Simulation summary

Crystal & Functional & Remark & Cahill–Pohl κ_min at 300 K [W m-1 K-1] & High-temperature amorphous limit of thermal conductivity (Cahill–Pohl) [W m-1 K-1] & Longitudinal acoustic velocity [km s⁻¹] & vT [km s⁻¹] \\
\hline
amorphous tantalum niobium oxide (Ta0.6Nb0.4O2.5) & r²SCAN+rVV10 & a learned potential made the glass & 0.74 & 0.80 & 3.99 & 2.22 \\
amorphous zirconium lanthanum hafnium oxide (Zr0.76La0.16Hf0.08O1.92) & r²SCAN+rVV10 & a learned potential made the glass & 0.98 & 1.1 & 5.47 & 2.84 \\
amorphous hafnium barium lanthanum oxide (Ba/(Hf+Ba+La) = 0.39, La/(Hf+Ba+La) = 0.06) & r²SCAN+rVV10 & a learned potential made the glass & 0.65 & 0.70 & 3.96 & 2.04 \\
amorphous Ge21S44Te35 & r²SCAN+rVV10 & a learned potential made the glass; the alloy has partly unmixed; its conductivities tend to be high & 0.28 & 0.28 & 2.38 & 1.30 \\